DFT results

| Crystal | Space group | Case | Method | Remark | Result |
|---|---|---|---|---|---|
| P4_2/mnm IrO2(110)/Amm2 BaTiO3(100) interface | - | - | r2SCAN+rVV10 | this method failed a lab check: work of separation | W_sep 2.17 J/m² |
| alpha-platinum dioxide | P6_3mc, hexagonal | Li(i) center | r2SCAN+rVV10 with HSE06 band edges | further charges may be stable | number of unpaired electrons (q = +1) 0.00; number of unpaired electrons (q = 0) 1 |
| Zn3Au2O6 | Cccm, orthorhombic | - | r2SCAN | - | cell volume per atom 14 Å³/atom |
| a-Ti-Ge-Al-O (cation ratio Ti:Ge:Al = 49:34:17) | - | - | r2SCAN+rVV10 | a learned potential made the glass; this method failed its lab check; its conductivities tend to be low | Allen–Feldman κ at 600 K 1.15 W/m-K |
| Cd4Te2SeS | I-42m, tetragonal | (1 1 0) surface, Cd2SeS-terminated, with Cd2Te2 beneath, from the bulk band edges | r2SCAN+rVV10 | - | surface electron affinity 4.7 eV |
| YNiZn | Pnma, orthorhombic | - | r2SCAN | - | interband ε2 at 3 eV 11; interband ε2 at 5 eV 4.5 |
| TaTi2C2N | P3m1, trigonal | - | MACE-MPA-0 (machine-learned potential) | - | enthalpy of formation -1.1 eV/atom |
| YTa2CrC4 | Cmcm, orthorhombic | - | r2SCAN | - | magnitude of ms(Cr) with SOC 0.64 μB |
| (NO2)BF4 | P2_1/c, monoclinic | - | r2SCAN+rVV10 shifted to the HSE06 gap | - | index of refraction at 50° to the a-axis for a wavelength of 589 nm 1.35; refractive index nb at 589 nm 1.40; principal index of refraction at λ = 589 nm with vibration direction 37° from c 1.65 |
| ErAl2 | Fd-3m | - | r2SCAN | - | enthalpy of formation -0.6 eV/atom |
| Ac2In(SH)S4 | Cmc2_1, orthorhombic | - | r2SCAN | - | hole eff. mass (c direction) 0.78 m_e; effective mass of holes in the b direction 1.9 m_e; hole mass along the a-axis 2.0 m_e |
| CrTa3Se8 | P-6m2 | - | r2SCAN+rVV10 | - | mean Bader atomic volume of chromium 10.6 Å³; mean Bader atomic volume of tantalum 13.8 Å³; mean Bader atomic volume of selenium 26.1 Å³ |